DFT results

Q: What does r2SCAN+rVV10 give for Pnnm CaBr2(100) on F-43m InP(110), fit 3?
A: The work of separation is 0.461 J/m², the shortest distance across is 2.65 Å and the interface dipole is 0.930 eV.

Task: estimate the r2SCAN+rVV10 result for Fm-3m Pt(100) on I4/mcm KN3(112) (remark: this method failed a lab check: work of separation).
Answer: work of separation 0.80 J/m²

Q: What does r2SCAN+rVV10 give for the cubic ScPdSb(110)/cubic ScPtSb(110) interface?
A: The work of separation is 3.08 J/m², the shortest distance across is 2.72 Å and the interface dipole is -0.07 eV.

Q: What does r2SCAN+rVV10 give for the gold(111)/lithium fluoride (001) interface (remark: this method failed a lab check: a work of adhesion's change between two substrates)?
A: The work of separation is 0.40 J/m², the work of adhesion (at most twice the metal's surface energy) is 0.40 J/m² and the contact angle is 132 degrees.

Q: What does r2SCAN+rVV10 give for P63/mmc Hf(0001) on Pm-3m BaSnO3(110), fit 2 (remark: this method failed a lab check: work of separation)?
A: The work of separation is 4.64 J/m².

Task: estimate the r2SCAN+rVV10 result for Imma BaPbO3(001) on Pm-3m BaSnO3(110).
Answer: work of separation 2.91 J/m², shortest distance across 2.05 Å and interface dipole 0.0409 eV

Task: estimate the r2SCAN+rVV10 result for the orthorhombic HfGeTe4(010)/cubic boron phosphide (110) interface.
Answer: work of separation 0.30 J/m², shortest distance across 2.36 Å and interface dipole -0.74 eV

Task: estimate the r2SCAN+rVV10 result for the α-Ga(111)/triclinic In4Sn3O12(100) interface (remark: this method failed a lab check: work of separation).
Answer: work of separation 1.51 J/m²

Task: estimate the r2SCAN+rVV10 result for Pm-3m Ca3BiN(110) on P-4m2 InGaP2(100) [zincblende (110)].
Answer: work of separation 1.00 J/m², shortest distance across 2.21 Å and interface dipole -2.79 eV

Task: estimate the r2SCAN+rVV10 result for the hexagonal beryllium oxide (11-20)/cubic barium sulfide (100) interface.
Answer: work of separation 0.586 J/m², shortest distance across 2.34 Å and interface dipole 1.06 eV

Task: estimate the r2SCAN+rVV10 result for R-3m SrZrN2(10-14) on Cmc21 BaZnF4(010).
Answer: work of separation 0.61 J/m², shortest distance across 2.46 Å and interface dipole 0.06 eV

Task: estimate the r2SCAN+rVV10 result for the tantalum(110)/calcium fluoride (111) interface (remark: this method failed a lab check: a work of adhesion's change between two substrates).
Answer: work of separation 0.590 J/m², work of adhesion (at most twice the metal's surface energy) 0.590 J/m² and contact angle 143 degrees

Task: estimate the r2SCAN+rVV10 result for Pm-3m LaPb3(100) on Fm-3m CaO(100) (remark: this method failed a lab check: work of separation).
Answer: work of separation 1.17 J/m²

Task: estimate the r2SCAN+rVV10 result for the triclinic CaGe2O5(10-1)/ferroelectric orthorhombic zirconia(100) interface.
Answer: work of separation 2.11 J/m², shortest distance across 1.86 Å and interface dipole -1.86 eV

Task: estimate the r2SCAN+rVV10 result for the tetragonal bismuth oxyselenide (103)/cubic silver hexafluoroantimonate (110) interface.
Answer: work of separation 0.51 J/m², shortest distance across 2.20 Å and interface dipole -1.91 eV

Task: estimate the r2SCAN+rVV10 result for the rock-salt lithium fluoride (100)/rhombohedral iridium trifluoride (10-14) interface.
Answer: work of separation 1.31 J/m², shortest distance across 1.79 Å and interface dipole -2.47 eV